{"formula": "W2CrSe4Te2", "sg": "P3m1", "case": "+1.5% biaxial strain in the (0001) plane, other dimensions held", "xc": "r2SCAN+rVV10", "E_strained − E_unstrained [meV/atom]": 6.208, "mean biaxial stress (tension positive) [GPa]": 2.927}
{"formula": "Pd3Co", "sg": "P4/mmm, tetragonal", "case": "-2% (001) biaxial strain", "xc": "r²SCAN", "remark": "without LO-TO splitting", "maximum zone-center phonon frequency (no LO-TO splitting) [cm⁻¹]": 244}
{"formula": "Co4NaB4", "sg": "P42/n, tetragonal", "xc": "r²SCAN", "ΔEf [eV atom⁻¹]": -0.18}
{"formula": "Pd3MnMg2", "sg": "C2/m, monoclinic", "xc": "r²SCAN", "average volume per atom [A^3/atom]": 15.4}
{"formula": "tetraboron carbide", "sg": "Cm, monoclinic", "measured": "B4C (icosahedral, R-3m): band gap = 2.0 eV", "xc": "HSE06", "theoretical Eg (direct) [eV]": 4.16}
{"formula": "AgRuLa2", "sg": "P4/mmm, tetragonal", "xc": "r²SCAN", "unscreened Drude plasma energy [eV]": 4.18, "lowest unscreened intraband plasma energy over electric-field directions [eV]": 3.46, "lowest-energy plasmon [eV]": 10.99, "fraction of incident sunlight absorbed by an opaque specimen [%]": 42, "visible light transmittance of a 10 nm film [%]": 19, "width of the hyperbolic frequency range [eV]": 0.00}
{"formula": "CsSmZnTe3", "sg": "Cmcm", "measured": "density = 5.575 g/cm³ (orthorhombic, 153 K, calculated from X-ray cell)", "xc": "r2SCAN+rVV10", "remark": "4f levels left out", "energy above hull (E_hull) [meV/atom]": 0.0, "D_calc [g/cc]": 5.56, "formation energy with SOC [eV atom⁻¹]": -1.301}
{"formula": "ordered K0.25Na2.75AlF6", "sg": "R3, rhombohedral", "xc": "r²SCAN", "electronic contribution to the dielectric constant": 1.84, "frequency of the lowest-lying optic mode at the zone centre [cm⁻¹]": 39, "frequency of the highest optical mode at the Γ point (LO–TO splitting included) [cm⁻¹]": 682, "average frequency of the IR-active modes [cm⁻¹]": 62}
{"formula": "Zn3Zr", "sg": "P63/mmc, hexagonal", "xc": "r²SCAN", "shear modulus G [GPa]": 41.0, "elastic modulus [GPa]": 110, "negative ratio of transverse to axial strain": 0.34, "D_calc [g/cc]": 7.45, "bulk modulus B [GPa]": 112, "universal anisotropy": 0.86}
{"formula": "Ir2NiCr2", "sg": "C2/m, monoclinic", "xc": "r²SCAN", "average imaginary part of the interband relative permittivity (800–2500 nm)": 75}
{"formula": "TaCrB", "sg": "Pnma", "xc": "r²SCAN", "remark": "metallic, and in good metals electrons carry most of the heat", "K/G": 1.51, "longitudinal acoustic velocity [km/s]": 6.80, "speed of sound (transverse waves) [km/s]": 4.03, "average elastic wave velocity vm [km/s]": 4.47, "Debye temp. [K]": 592, "κ_min [W m-1 K-1]": 1.6}
{"formula": "Au2Pd3Cr", "sg": "Cmmm, orthorhombic", "xc": "r²SCAN", "second-order elastic constant C44 [GPa]": 68.8, "second-order elastic constant C55 [GPa]": 79.6, "second-order elastic constant C66 [GPa]": 63.0}
{"formula": "ordered In0.5Ga0.5As", "sg": "I-42d, tetragonal", "case": "Sn_In, defect formation energy minimized over growth conditions", "xc": "r2SCAN+rVV10 with HSE06 band edges", "remark": "further charges may be stable", "formation energy with the Fermi level at midgap [eV]": -0.01}
{"formula": "Al3Cu2PdZr2Hf", "sg": "Amm2, orthorhombic", "xc": "r²SCAN", "zz component of the Hf electric-field-gradient tensor in its principal axis system [×10²¹ V/m²]": -18.1, "(Vxx − Vyy)/Vzz at the Hf site": 0.29, "magnitude of the Hf quadrupole coupling constant [MHz]": 1471, "Hf NQR frequency ν_NQR (highest line) [MHz]": 313, "zz component of the Zr electric-field-gradient tensor in its principal axis system [×10²¹ V/m²]": -7.35, "(Vxx − Vyy)/Vzz at the Zr site": 0.44}
{"formula": "SnRhY", "sg": "Pnma, orthorhombic", "case": "119Sn Mössbauer effect", "xc": "r²SCAN", "Sn isomer shift relative to CaSnO3 or SnO2 [mm/s]": 1.63, "Sn quadrupole splitting [mm/s]": -1.12, "zz component of the Sn electric-field-gradient tensor in its principal axis system [×10²¹ V/m²]": 13.1, "(Vxx − Vyy)/Vzz at the Sn site": 0.42}
{"formula": "ilmenite-type magnesium metastannate", "sg": "R-3, rhombohedral", "case": "O_i, defect formation energy minimized over growth conditions", "xc": "r2SCAN with HSE06 band edges", "ΔEf(q = +2) with the Fermi energy at the VBM [eV]": 1.59, "ΔEf(q = +1) with the Fermi energy at the VBM [eV]": 2.15, "ΔEf(q = 0) with the Fermi energy at the VBM [eV]": 3.34, "ΔEf(q = -1) with the Fermi energy at the VBM [eV]": 6.96, "ΔEf(q = -2) with the Fermi energy at the VBM [eV]": 10.20}
{"formula": "Cs2S3(110)/CuGaSe2(101) stack", "xc": "r2SCAN+rVV10", "work of separation (WoS) [J m-2]": 0.390, "shortest interatomic distance across the interface [angstrom]": 2.22, "interface dipole [eV]": -1.33}
{"formula": "AlNi3Nb2", "sg": "P63/mmc, hexagonal", "xc": "r²SCAN", "CIELAB lightness L*": 82, "a* coordinate in CIELAB color space": 0.00, "b* coordinate in CIELAB colour space": 2, "C*": 2}
{"formula": "ScZr2ZnN", "sg": "P4/mmm", "xc": "r²SCAN", "ρλ product along the least favorable axis [×10⁻¹⁶ Ω m²]": 16.5}
{"formula": "Sc4GaGe3O4", "sg": "P-42m", "xc": "r²SCAN", "average volume per atom [A^3/atom]": 15.7}
{"formula": "NiY2Ge3", "sg": "Pmm2, orthorhombic", "xc": "r²SCAN", "average volume per atom [A^3/atom]": 19.7}
{"formula": "BiCa4AsO", "sg": "I4mm, tetragonal", "xc": "r²SCAN", "frequency ω of the strongest infrared-active mode [cm⁻¹]": 362, "intensity of the strongest IR band [km/mol]": 1458, "total IR intensity [km/mol]": 3919, "ωLO,max [cm⁻¹]": 405}
{"formula": "Ba2Pd4Ge3Bi", "sg": "P-4m2, tetragonal", "xc": "r²SCAN", "width of the hyperbolic frequency range [eV]": 0.00, "average imaginary part of the interband relative permittivity (800–2500 nm)": 35}
{"formula": "La2SrGeN4", "sg": "Cmcm, orthorhombic", "xc": "r²SCAN", "average atomic basin volume of strontium from Bader analysis [Å³]": 19.2, "average atomic basin volume of lanthanum from Bader analysis [Å³]": 19.1, "average atomic basin volume of germanium from Bader analysis [Å³]": 10.7, "average atomic basin volume of nitrogen from Bader analysis [Å³]": 17.4}